According to PBE, InAlN2 in R-3m has a theoretical Eg of 1.53 eV. In experiments on Al0.5In0.5N (alloy, wurtzite, P63mc), the optical gap is 2.56 eV (film, sputtered on sapphire, degenerate n-type 10^20-10^21 cm-3, Burstein-Moss shifted).

According to HSE06, In4TeSe5 in Pm has a theoretical Eg of 1.56 eV.

At the r2SCAN level, NaPd3H2 in I4/mmm shows a theoretical Eg of 0.00 eV.

At the HSE06 level, Li5SrMgN3 in R3m shows a theoretical Eg of 2.94 eV.

At the GW (G0W0 from LDA) level, InAlSb2 in P-4m2 (P = 8 GPa) shows a theoretical Eg of 1.12 eV.

According to HSE06, UAs2 in Cmmm has a theoretical Eg of 0.00 eV. As measured, UAs2 (P4/nmm) has a band gap of 0 eV (a metal, no gap).

According to HSEsol, HgBrF in Pnma has a theoretical Eg of 3.25 eV.

According to HSE06, Ge4P3H7 in R3 has a theoretical Eg of 3.93 eV.

According to HSE06, pyrite-type RuS2 in Pa-3 has a theoretical Eg of 1.55 eV. As measured, it has a band gap of 1.4 eV.

At the r2SCAN level, AuI in P42/ncm shows a theoretical Eg of 1.94 eV.

According to GW (G0W0 from PBE), cubic Rb2S ((001) biaxial strain, ε = +1.6%) has a theoretical Eg of 3.55 eV.

According to PBEsol, CsPb3 in P63/mmc has a theoretical Eg of 0.00 eV.